{"compound": "YScAu6", "space_group": "No. 25", "method": "DFT (r2SCAN)", "optical dielectric constant (real part, 633 nm)": -5.6, "imaginary part of the relative permittivity at 633 nm": 14}
{"compound": "HfTaAg", "space_group": "No. 129", "method": "PET-OMat-S (machine-learned potential)", "ΔEf [eV per atom]": -0.1}
{"compound": "Sr2Ca(BO3)2", "space_group": "C2/m", "system": "electrons", "method": "HSE06 + SOC", "thermopower S with 1e+18 carriers/cm³ at 300 K [μV/K]": -424, "thermopower S with 1e+19 carriers/cm³ at 300 K [μV/K]": -232, "thermopower S with 1e+20 carriers/cm³ at 300 K [μV/K]": -79}
{"compound": "CdSiF6", "space_group": "No. 148", "method": "r2SCAN+D3(BJ)-ATM", "ε(0)": 5}
{"compound": "Lu2InSn3O6", "space_group": "No. 12", "method": "MACE-MPA-0 (machine-learned potential)", "lowest ω_opt(Γ) (< 0 if imaginary) [1/cm]": 32.57}
{"compound": "ZnFeGeO4", "space_group": "No. 91", "method": "r2SCAN+U shifted to the HSE06 gap", "n∞": 2.00, "high-frequency dielectric constant": 4.01, "refractive index n (λ = 589 nm)": 2.06, "long-wavelength birefringence": 0.000, "birefringence value (Δn) at λ = 589 nm": 0.001, "direct absorption edge (α = 1 μm⁻¹) [eV]": 3.20}
{"compound": "LaFeGa6", "space_group": "No. 123", "method": "DFT (r2SCAN)", "d ln M/d ln V": 0.97, "K [GPa]": 82.7}
{"compound": "SeS2", "space_group": "No. 5", "system": "p-type conduction", "method": "r2SCAN + SOC", "thermopower S with 1e+18 carriers/cm³ at 600 K [μV/K]": 643, "thermopower S with 1e+19 carriers/cm³ at 600 K [μV/K]": 445, "thermopower S with 1e+20 carriers/cm³ at 600 K [μV/K]": 252, "thermopower S with 1e+21 carriers/cm³ at 600 K [μV/K]": 99}
{"compound": "GaSb (100) contacted by Sc3RuC4", "method": "r2SCAN with HSE06 band edges", "remark": "this method failed its lab check", "barrier height ΦBn [eV]": 0.15, "barrier height ΦBp [eV]": 0.39}
{"compound": "BaMn2P2(101) slab", "space_group": "No. 139", "system": "top layer P, then Mn, from the bulk band edges", "method": "DFT (r2SCAN)", "surface electron affinity [eV]": 4.0}
{"compound": "MnP-type FeAs(001) slab", "space_group": "No. 62", "system": "top layer As, then Fe", "method": "DFT (r2SCAN)", "mean of the two principal surface stresses (tension positive) [N/m]": -0.2}
{"compound": "CoNi7Si8", "space_group": "P-1", "method": "DFT (r2SCAN)", "elastic constant C45 [GPa]": 9.6, "elastic constant C46 [GPa]": 0.2, "elastic constant C56 [GPa]": -0.2}